r2SCAN gives SrZrZn4 in P6/mmm a unit cell volume (6 atoms) of 124.5 Å³.
r2SCAN gives PdPtBi2 in P-3m1, no. 164 a unit cell volume (Z = 1) of 91.32 Å³.
RPBE predicts that tantalum(IV) chloride in C2/m, no. 12 has a unit cell volume (20 atoms) of 722.6 Å³ and a volume per atom of 36.13 Å³.
PBE gives Li7CuO5(O2)3 in Cm, no. 8 a unit cell volume of 350.4 Å³ and a number of formula units Z of 2.
SevenNet-l3i5 (machine-learned potential) gives YScRhNi in F-43m, no. 216 a unit cell volume (Z = 4) of 293.8 Å³.
HSE06+D3 gives delafossite AgInO2 in R-3m a unit cell volume (hexagonal axes, 12 atoms) of 172.6 Å³ and a volume per atom of 14.38 Å³.
r2SCAN gives Pd6PtCu in Fm-3m, no. 225 a unit cell volume (Z = 4) of 467.2 Å³.
SCAN predicts that Al3NPAs in P3m1 has a unit cell volume (6 atoms) of 105.0 Å³.
MACE-MPA-0 (machine-learned potential) gives rutile ruthenia a unit cell volume of 65.83 Å³, a number of formula units Z of 2 and a volume per atom of 10.97 Å³.
r2SCAN gives HfScCu in P4/nmm a unit cell volume of 115.0 Å³, a number of atoms in the cell of 6 and a volume per atom of 19.17 Å³.
PBEsol predicts that L12 ZnPt3 in Pm-3m, no. 221 has a unit cell volume of 58.16 Å³ and a number of formula units Z of 1.
LDA gives PtPdCuGa in P4mm, no. 99 a unit cell volume (Z = 1) of 53.28 Å³ and a volume per atom of 13.32 Å³.
SevenNet-l3i5 (machine-learned potential) gives CaRhF6 in R-3, no. 148 a unit cell volume (hexagonal axes) of 379.4 Å³ and a number of formula units Z of 3.
r2SCAN gives RhSi3 in Cmce, no. 64 a unit cell volume (Z = 8) of 484.2 Å³.
PET-OMat-S+D3(BJ) (machine-learned potential) gives Ga6PAs5 in Cm, no. 8 a unit cell volume (Z = 2) of 539.1 Å³.
TPSS gives HfTaB2 in P4/mmm, no. 123 a unit cell volume (4 atoms) of 51.43 Å³ and a volume per atom of 12.86 Å³.